Simulation summary

PET-OMat-S (machine-learned potential) run on In4NP2As (I-42m) (remark: doubtful: a label or description may not fit the structure that was computed) finished: relative energy vs. the Pmm2 ordering with 29% heteroatomic pairs = -21.83 meV/atom